Zn3CoO4 (P3m1) by HSE06 -> total magnetization per formula unit 0.00 Bohr magnetons
tetragonal NiPd$_5$Te (P4/mmm) by r²SCAN -> magnetic moment per formula unit 0.02 μB
tetragonal SnGe$_2$N$_4$ (I-4) by r²SCAN -> magnetic moment 0.00 μB per formula unit
orthorhombic Mo$_4$Fe$_4$GeSi$_3$ (Pmn2$_1$) by r²SCAN -> magnetic moment 0.00 μB/formula unit
orthorhombic Li$_2$Ti$_2$VN$_5$ (Cmc2$_1$) by r²SCAN -> net magnetic moment 0.00 μB per formula unit
orthorhombic HgGaS$_2$Cl (Pmn2$_1$) by r2SCAN+rVV10 -> total magnetic moment per formula unit 0.00 μB
tetragonal Ge$_9$Se$_{16}$F$_4$ (I-4) by r2SCAN+rVV10 -> total spin moment 0.00 μB per formula unit
rhombohedral LaCr$_8$Ti$_7$F$_{48}$ (R-3) by r2SCAN+U (remark: the magnetic order is undecided) -> total magnetic moment per formula unit 31.00 μB